DFT results

According to DFT-r2SCAN, Mo1 N1 Zr1 (#129) (-1% axial strain in the [110] direction) has a λ of 0.484 and an electron MFP at 300 K of 7.480 nm.

At the DFT-r2SCAN level, CsCl-type ScZn shows a λ of 0.318 and an electron MFP at 300 K of 5.536 nm.

According to DFT-r2SCAN, TiNb2N3 (Cm) has a λ of 0.374 and an electron MFP at 300 K of 3.835 nm.

At the DFT-r2SCAN level, Ag (Fm-3m) (+1.5% biaxial strain in the (110) plane) shows a λ of 0.153 and an electron MFP at 300 K of 45.88 nm. Experiment gives unstrained Ag (Fm-3m) an electron–phonon coupling constant of 0.1 (point-contact (transport-like) lambda, free-electron model, point-contact spectroscopy).